DFT results

Nb2EuB6 [P6/mmm, No. 191] was studied in r2SCAN meta-GGA, where its theoretical density equals 7.26 g/cm^3, its E_compound − E_competing phases equals 3 meV per atom, its energy of cohesion equals 6.47 eV/atom and its Fermi-level density of states equals 0.31 per eV per atom.